DFT results

γ-P3N5 (Imm2) was studied in derived from diffusion Monte Carlo on cohesion (with LDA's fixed nodes) and from the RPA on formation and cohesion (on r2SCAN's orbitals), where its RPA underbinding in the cohesive energy equals 0.15 eV atom⁻¹.